{"formula": "monoclinic Hf₂ZrNiPd₃As₄", "sg": "Pm, #6", "xc": "r²SCAN", "volume [Å³ per atom]": 18}
{"formula": "SrIn₂O₄(001) on top of BaTe₂(112)", "xc": "r2SCAN+rVV10", "work of separation [J/m²]": 0.85, "shortest distance across [Å]": 2.57, "interface dipole [eV]": -0.33}
{"formula": "tetragonal CaCu₄Zn₄", "sg": "I4/m, #87", "xc": "HSE03", "density of states within about 0.2 eV of the Fermi level [states/eV per atom]": 0.317}
{"formula": "Ni21Sn2B20", "sg": "I4/mmm", "xc": "r²SCAN", "bulk modulus [GPa]": 249}
{"formula": "orthorhombic Sr₄TaSbN₂O₆", "sg": "Amm2, #38", "xc": "DD-PBE0", "calculated smallest direct gap [eV]": 4.451, "median energy of the optical transitions [eV]": 9.908}
{"formula": "tetragonal Li₂SrSiTe₄", "sg": "I4̄2m, #121", "xc": "r2SCAN+rVV10", "energy above hull [meV/atom]": 0.0, "cohesive energy [eV/atom]": 3.50, "density [g/cm³]": 4.48, "formation energy with spin-orbit coupling [eV/atom]": -0.987}
{"formula": "quicklime", "case": "uniaxial strain ∥ [110]: +3%", "xc": "r²SCAN", "density [g/cm³]": 3.293, "mean distance to the nearest neighbour [Å]": 2.390, "shortest distance from Ca to its first shell of neighbours [Å]": 2.390, "longest distance from Ca to its first shell of neighbours [Å]": 2.433, "mean transverse strain [%]": -0.639, "measured": "unstrained CaO (lime, Fm-3m): density = 3.37 g/cm³"}
{"formula": "tetragonal MnAu₄", "sg": "I4/m, #87", "case": "cell parameters taken from TiAu₄", "xc": "PET-OMat-S (machine-learned potential)", "lowest optical phonon at the zone centre (negative if imaginary) [cm⁻¹]": 58.06}
{"formula": "orthorhombic PtCu₃Zn₄", "sg": "Pmma, #51", "xc": "r²SCAN", "interband ε2 (3 eV)": 6.0, "interband ε2 (5 eV)": 6.9}
{"formula": "rhombohedral BaPdZn₂", "sg": "R3̄m, #166", "xc": "PBEsol", "density of states within about 0.2 eV of the Fermi level [states/eV per atom]": 0.608, "mean Fermi velocity [10⁵ m/s]": 4.883}
{"formula": "triclinic RbCON₄H", "sg": "P1̄, #2", "xc": "r²SCAN", "mean on site force constant (Rb) [N/m]": 33, "mean on site force constant (C) [N/m]": 863, "mean on site force constant (O) [N/m]": 395, "mean on site force constant (N) [N/m]": 636, "mean on site force constant (H) [N/m]": 210}
{"formula": "tetragonal Cu₂RhGeSe₄", "sg": "I4̄2m, #121", "case": "(112)-oriented surface", "xc": "r²SCAN", "surface energy [J/m²]": 0.4}
{"formula": "I-42d ZnSiAs2(100) on R-3m CaCN2(01-12)", "xc": "r2SCAN+rVV10", "work of separation [J/m²]": 0.351, "shortest distance across [Å]": 2.06, "interface dipole [eV]": 1.46}
{"formula": "tetragonal RhPd₂Zn₃", "sg": "P4/mmm, #123", "xc": "r²SCAN", "mean interband ε2 from 800 to 2500 nm": 25}
{"formula": "rhombohedral Cu₆Si", "sg": "R3̄m, #166", "xc": "r²SCAN", "density of states within about 0.2 eV of the Fermi level [states/eV per atom]": 0.272}
{"formula": "Cd4Te2SeS", "sg": "I-42m", "case": "holes", "xc": "HSE06+SOC", "highest power factor over relaxation time (300 K) [×10¹⁰ W/(m K² s)]": 5.8, "highest power factor over relaxation time (600 K) [×10¹⁰ W/(m K² s)]": 22, "highest power factor over relaxation time (900 K) [×10¹⁰ W/(m K² s)]": 42}
{"formula": "silicon boron oxynitride glass (Si₀.₆₅B₀.₃₅O₀.₆₄₄N₀.₇₈₇)", "xc": "r2SCAN+rVV10", "remark": "a learned potential made the glass", "density [g/cm³]": 2.523, "Young's modulus [GPa]": 140, "mean coordination of the cations": 3.62, "mean bond length [Å]": 1.621, "formation energy [eV/atom]": -1.73}
{"formula": "gamma′-Fe₃PtN", "xc": "PET-OMat-S (machine-learned potential)", "shear modulus (Hill average) [GPa]": 60.35, "Young's modulus (Hill average) [GPa]": 162.4, "elastic constant C11 [GPa]": 269.6, "elastic constant C12 [GPa]": 128.1, "elastic constant C44 [GPa]": 54.26, "Poisson's ratio (Hill average)": 0.346}
{"formula": "ZnTe(110) on top of BaSnO₃(110), lattice match 4", "xc": "r2SCAN+rVV10", "work of separation [J/m²]": 0.618, "shortest distance across [Å]": 1.88, "interface dipole [eV]": -0.184}
{"formula": "triclinic Zn₂Nb₂Te₅", "sg": "P1, #1", "xc": "r2SCAN+rVV10", "remark": "the magnetic order is undecided", "largest atomic moment [μB]": 1.15, "magnetisation [T]": 0.00, "size of the spin polarisation at Fermi level [%]": 2, "lead of parallel spins over the best other order [meV per magnetic atom]": -19}
{"formula": "tetragonal SrCaGa₂N₂", "sg": "P4mm, #99", "xc": "r²SCAN", "colour CIELAB (L*)": 64, "colour CIELAB (a*)": 7, "colour CIELAB (b*)": 18, "colour CIELAB (C*)": 19}
{"formula": "ZnAl5", "sg": "P4/mmm", "xc": "r²SCAN", "nearest neighbours (Zn–Al) [Å]": 2.77, "nearest neighbours (Al–Al) [Å]": 2.81}
{"formula": "hexagonal SrIn₂As₂", "sg": "P6₃/mmc, #194", "xc": "BEEF-vdW", "elastic constant C33 [GPa]": 77.8, "elastic constant C44 [GPa]": 24.8, "elastic constant C66 [GPa]": 28.6}
{"formula": "rhombohedral In₃Al₂AsSb₄", "sg": "R3m, #160", "xc": "MS0", "remark": "doubtful: it includes the strain energy of another functional's geometry", "formation energy [eV per atom]": -0.2}